Simulation summary

Compound; Space group; Case; Functional; Remark; Result
tetragonal calcium indium germanide Ca4In3Ge; No. 123; -; r2SCAN; -; "states at the Fermi level per eV per atom of its element (Ca 3d) 0.28; states at the Fermi level per eV per atom of its element (In 5s) 0.050; states at the Fermi level per eV per atom of its element (In 5p) 0.47; states at the Fermi level per eV per atom of its element (Ge 4s) 0.040; states at the Fermi level per eV per atom of its element (Ge 4p) 0.55"
SrLa2HfO6; R3; electrons; HSE06+SOC; -; "highest power factor over relaxation time (with a coefficient of at least 100 microvolt per K, 300 K) 3.0 ×10¹⁰ W/(m K² s); highest power factor over relaxation time (with a coefficient of at least 100 microvolt per K, 600 K) 8.1 ×10¹⁰ W/(m K² s)"
monoclinic lanthanum iridium selenide La6IrSe5; No. 12; -; r2SCAN+rVV10; -; "log moment slope with log volume 9.31; hydrostatic bulk modulus 65.2 GPa"
monoclinic Rb3VO(CO3)(O2)2; No. 8; hole-type charge carriers; HSE06+SOC; The holes are so heavy that they may hop rather than move in bands, which the calculation assumes; "Seebeck coefficient at 600 K (doping 1e+18 per cm³) 790 μV/K; Seebeck coefficient at 600 K (doping 1e+19 per cm³) 592 μV/K; Seebeck coefficient at 600 K (doping 1e+20 per cm³) 392 μV/K; Seebeck coefficient at 600 K (doping 1e+21 per cm³) 186 μV/K"
Sr4Au3In; Pmm2; -; r2SCAN; -; states at Fermi level with spin-orbit coupling 0.63 per eV per atom
tetragonal magnesium manganese aluminum germanide MgMn2AlGe2; No. 99; -; r2SCAN; -; bulk modulus 72 GPa
ScTi3Sb2; I4mm; -; r2SCAN; -; "magnetisation 0.11 T; spin polarisation at Fermi level 7 %"
tetragonal SiGe4C3; No. 121; +4.5% biaxial strain in the (100) plane, other dimensions held; HSEsol; -; calculated band gap 0.81 eV
orthorhombic zirconium tantalum silicide ZrTaSi2; No. 26; -; PET-OMat-S (machine-learned potential); -; formation energy -0.68 eV per atom
orthorhombic cadmium aluminum bismuth telluride CdAlBiTe; No. 31; temperature: 300; r2SCAN+rVV10; -; lattice thermal conductivity along c at 300 K by the Boltzmann equation in r2SCAN 4.06 W/(m K)
Cu2Ti3O8; C2/m; -; r2SCAN; -; "rms displacement along one axis at 0 K (Cu) 0.042 Å; rms displacement along one axis at 0 K (Ti) 0.046 Å; rms displacement along one axis at 0 K (O) 0.054 Å"
monoclinic rubidium potassium neptunium sulfide Rb3K2NpS6; No. 12; -; r2SCAN+rVV10; -; "mean Bader basin volume (Rb) 29.3 Å³; mean Bader basin volume (K) 21.1 Å³; mean Bader basin volume (Np) 16.7 Å³; mean Bader basin volume (S) 35.5 Å³"
tetragonal CuHg2BS4; No. 82; -; HSE06+SOC; -; "undoped conductivity over relaxation time (a, 900 K) 0.0035 ×10¹⁸ per Ω m s; undoped conductivity over relaxation time (c, 900 K) 0.0023 ×10¹⁸ per Ω m s"
tetragonal Zr-Pd-Ag compound ZrPdAg2; No. 139; -; BEEF-vdW; without LO-TO splitting; highest zone-center phonon 184 cm⁻¹
rhombohedral ordered LiLuPdSi0.5Ge0.5; No. 160; 1 + 1 superlattice; LDA; doubtful: it includes the strain energy of another functional's geometry; formation energy -0.76 eV per atom
rhombohedral Y-Ni-Cu-Ga compound YNi2CuGa4 (10-10); No. 166; 3.5 Å film; PBEsol; -; density of states within about 0.2 eV of the Fermi level 0.754 states/eV per atom
Chevrel-phase NdMo6Se8; -; -; r2SCAN; -; "field gradient Vzz (Mo) -3.36 ×10²¹ V/m²; field gradient's asymmetry (Mo) 0.64; quadrupole coupling size (Mo) 1.79 MHz; highest NQR line (Mo) 0.502 MHz"
triclinic lithium titanium oxide LiTiO2; No. 2; -; r2SCAN+U; -; "mean Bader basin volume (Li) 3.1 Å³; mean Bader basin volume (Ti) 7.9 Å³; mean Bader basin volume (O) 13.5 Å³"
hexagonal Ga2(HPO3)3; No. 176; -; HSE06; -; "calculated least direct gap 7.55 eV; calculated band gap with spin-orbit coupling 7.54 eV"
tetragonal V-Zn-Al compound VZn2Al; No. 123; on the lattice of NbZn2Al; HISS+SOC; -; lowest optical phonon at the zone centre (negative if imaginary) 142.8 cm⁻¹
tetragonal Co-Ni-Cu compound CoNi2Cu; No. 123; -; optPBE-vdW; -; lowest optical phonon at the zone centre (negative if imaginary) 136.9 cm⁻¹
tetragonal Rb2CrCl2F4; No. 139; -; r2SCAN+U shifted to the HSE06 gap; -; "refractive index at 589 nm (across c) 1.63; refractive index at 589 nm (along c) 1.75"
monoclinic Ti-V-Ga compound Ti2V2Ga; No. 12; -; r2SCAN; -; magnetic moment 0.00 μB per atom
monoclinic ordered CuAlSe1.5S0.5; No. 5; at 300 K; r2SCAN; -; "lattice thermal conductivity 5.8 W/(m K); isotopically pure lattice thermal conductivity 5.8 W/(m K); lattice thermal conductivity in 100 nm grains 2.4 W/(m K); lattice thermal diffusivity 3.2 mm²/s; isochoric heat capacity 1.81 MJ/(m³ K); heat capacity weighted anharmonic linewidth percent of frequency 2.4"